Calculated properties

We ran r²SCAN on Pr₂Fe₂O₃Se₂ (space group I4/mmm, #139) and found that its cell volume (18 atoms) is 307.4 Å³. When ZrSnS₃Se (space group P3m1, #156) is calculated with r2SCAN+D3(BJ), the cell volume (Z = 1) is 142.1 Å³. We ran r²SCAN on Ni4CuGa (space group C2/m) and found that its cell volume is 132.5 Å³ and its number of formula units Z is 2. When InPu₂F₈ (space group Cm, #8) is calculated with r2SCAN+U, the cell volume (22 atoms) is 346.9 Å³. When Ru₉Rh (space group P-6m2, #187) is calculated with GGA-PBEsol, the cell volume is 133.3 Å³ and the number of atoms in the cell is 10. We ran MACE-MPA-0 (machine-learned potential) on Ta3TiV2Pt2 (space group I4mm) and found that its cell volume (Z = 2) is 257.4 Å³. When Cd₅Hg₂Te₇ (space group R3m, #160) is calculated with r²SCAN, the cell volume (hexagonal axes) is 1485 Å³, the number of formula units Z is 3 and the volume per atom is 35.35 Å³. We ran r²SCAN on Ag₂AsS₂ (space group C2/m, #12) and found that its cell volume (Z = 4) is 458.0 Å³. We ran r²SCAN on BaFeO₂F (space group P4/mmm, #123) and found that its cell volume is 65.95 Å³, its number of formula units Z is 1 and its volume per atom is 13.19 Å³. When MgCd2I6 (space group C2/m) is calculated with r2SCAN+rVV10, the cell volume is 639.2 Å³ and the number of formula units Z is 2. We ran r²SCAN on Zr₁₀Ge₆C (space group P-31m, #162) and found that its cell volume is 317.4 Å³ and its number of formula units Z is 1. We ran r2SCAN+D4 on HgTi(BO₃)₂ (space group R-3, #148) and found that its cell volume (hexagonal axes) is 310.5 Å³, its number of formula units Z is 3 and its volume per atom is 10.35 Å³. When Y₂Cu₂GeSi (space group P-6m2, #187) is calculated with r²SCAN, the cell volume is 113.2 Å³, the number of formula units Z is 1 and the volume per atom is 18.87 Å³. We ran PET-MAD-S 1.6+D3(BJ) (machine-learned potential) on K2ThSnSe3S (space group Pm) and found that its cell volume (Z = 1) is 238.0 Å³ and its volume per atom is 29.75 Å³. We ran r²SCAN on ZrTi₂C (space group P6₃/mmc, #194) and found that its cell volume is 125.6 Å³, its number of formula units Z is 2 and its volume per atom is 15.70 Å³. We ran r²SCAN on Sr2GeSe4 (space group Ama2) and found that its cell volume (Z = 4) is 824.3 Å³. When RbK₂CrO₄ (space group Fmm2, #42) is calculated with r2SCAN+U, the cell volume (32 atoms) is 586.9 Å³ and the volume per atom is 18.34 Å³. When TlBi₂ (space group P-3m1, #164) is calculated with optB86b-vdW, the cell volume is 103.2 Å³ and the number of atoms in the cell is 3. We ran Stillinger-Weber (force field) on Cd₄SSeTe₂ (space group Cm, #8) and found that its cell volume (16 atoms) is 478.9 Å³ and its volume per atom is 29.93 Å³. When Hf₂FeAs₂ (space group P6₃/mmc, #194) is calculated with r²SCAN, the cell volume (Z = 2) is 170.9 Å³ and the volume per atom is 17.09 Å³. We ran PBE0 on Cs₂KLaI₆ (space group Fm-3m, #225) and found that its cell volume (40 atoms) is 2209 Å³. We ran SevenNet-l3i5+D3(BJ) (machine-learned potential) on In₄TeSe₂S (space group P3m1, #156) and found that its cell volume is 242.9 Å³ and its number of formula units Z is 1. When Hg₂Zn₂S₃Te (space group R3m, #160) is calculated with Stillinger-Weber (force field), the cell volume (hexagonal axes) is 576.0 Å³ and the number of formula units Z is 3. When Mg₂ZrTi (space group P4mm, #99) is calculated with r2SCAN+D3(BJ), the cell volume is 83.26 Å³ and the number of atoms in the cell is 4.